formula & space group & theory & cell volume V (Z = 4) [Å³] \\
\hline
Cs₂ZnS₂ & Ibam & DFT-r2SCAN & 647.2 \\